DFT results

r2SCAN meta-GGA predicts that Mn6 P4 Zn1 (P-6m2, #187) has a unit-cell volume (Z = 1) of 147.5 Å³.

optPBE-vdW predicts that La1 N1 Ni2 P1 (Cmcm, #63) has a unit-cell volume (Z = 4) of 282.9 Å³ and a volume per atom of 14.14 Å³.